[r2SCAN+rVV10 with HSE06 band edges] Mg₂BaSb₂ (P3̄m1), Ba_Mg defect, at the allowed chemical potentials that minimize its formation energy: defect formation energy at the valence band maximum (q = 0) = 1.62 eV
[DFT (r2SCAN)] BN (P63/mmc), Ge migration by the interstitial mechanism, hexagonal, charge +2: migration energy for two-dimensional diffusion in the (0 0 1) plane = 0.54 eV